First-principles data

Crystal & Space group & Method & Result \\
\hline
Ba$_2$Sr$_3$Al$_5$Ge & #187 & DFT-r2SCAN & resistivity × MFP, worst axis 101 ×10⁻¹⁶ Ω m² \\
LaRhAg & #63 & DFT-r2SCAN & resistivity × MFP, worst axis 28.8 ×10⁻¹⁶ Ω m² \\
La$_3$HfAs$_4$ & #65 & r2SCAN+rVV10 & resistivity × MFP, worst axis 28.5 ×10⁻¹⁶ Ω m² \\
Ta$_2$NiRh$_2$ & #36 & DFT-r2SCAN & resistivity × MFP, worst axis 24.4 ×10⁻¹⁶ Ω m² \\
KPtCl$_6$ & #15 & r2SCAN+rVV10 & resistivity × MFP, worst axis 130 ×10⁻¹⁶ Ω m²; current spin polarisation P -42 % \\
Pd14GaTe & Amm2 & DFT-r2SCAN & resistivity × MFP, worst axis 15.7 ×10⁻¹⁶ Ω m² \\
CaGaBi2 & P4/mmm & r2SCAN+rVV10 & resistivity × MFP, worst axis 25.2 ×10⁻¹⁶ Ω m² \\
Y3Sc2Ag3 & Immm & DFT-r2SCAN & resistivity × MFP, worst axis 23.9 ×10⁻¹⁶ Ω m² \\